{"compound": "anti-Ruddlesden-Popper Sr4Sb2O", "space_group": "I4/mmm", "method": "SevenNet-0 (machine-learned potential)", "volume of the conventional unit cell (Z = 2) [Å³]": 432.0, "volume per atom [Å³]": 30.86}
{"compound": "Li4H8O4Br3Cl", "space_group": "Pm", "method": "SevenNet-0 (machine-learned potential)", "unit cell volume [Å³]": 254.7, "number of atoms in the cell": 20}
{"compound": "ZrTiGe", "space_group": "P4/nmm", "method": "HSE06 hybrid DFT", "volume of the unit cell [Å³]": 108.0, "number of formula units Z": 2, "volume per atom [Å³]": 18.00}
{"compound": "Ni2AuIn", "space_group": "P4/mmm", "method": "optPBE-vdW", "unit cell volume (Z = 1) [Å³]": 60.31, "volume per atom [Å³]": 15.08}
{"compound": "Al3PSb2", "space_group": "P3m1", "method": "r2SCAN meta-GGA", "volume of the unit cell [Å³]": 315.7, "number of atoms in the cell": 12}
{"compound": "SnTi3Se8", "space_group": "P-4", "method": "DFT (PBEsol)", "remark": "doubtful", "conventional cell volume (12 atoms) [Å³]": 329.9, "volume per atom [Å³]": 27.49}
{"compound": "In4Ga", "space_group": "P-1", "method": "HISS", "cell volume (10 atoms) [Å³]": 247.7}
{"compound": "dizinc titanate (Zn2TiO4)", "space_group": "I4/mmm", "method": "HSE06 hybrid DFT", "cell volume V (14 atoms) [Å³]": 154.3}
{"compound": "CdMg4S3Se2", "space_group": "R3m", "method": "PET-MAD-S 1.6 (machine-learned potential)", "unit cell volume (hexagonal axes) [Å³]": 738.8, "number of atoms in the cell": 30, "volume per atom [Å³]": 24.63}
{"compound": "EuOs2", "space_group": "Fd-3m", "method": "r2SCAN meta-GGA", "conventional cell volume (24 atoms) [Å³]": 442.8}
{"compound": "monoclinic argentic oxide", "method": "r2SCAN meta-GGA", "unit cell volume (Z = 4) [Å³]": 108.2, "volume per atom [Å³]": 13.53}
{"compound": "PbSi7", "space_group": "Cmm2", "method": "DFT (PBEsol)", "cell volume V (16 atoms) [Å³]": 372.3}